First-principles data

Q: What does TASK give for Be2Ga2Al4O11 (C2/c)?
A: The calculated difference between the minimum direct gap and the fundamental gap with the TASK functional is 0.00 eV.

Task: estimate the TASK result for PtSnS$_{4}$ (R$\bar{3}$m, no. 166).
Answer: calculated difference between the minimum direct gap and the fundamental gap with the TASK functional 0.49 eV

Q: What does TASK give for Sr$_{5}$Mo$_{2}$N$_{7}$ (P$\bar{1}$, no. 2)?
A: The calculated difference between the minimum direct gap and the fundamental gap with the TASK functional is 0.00 eV.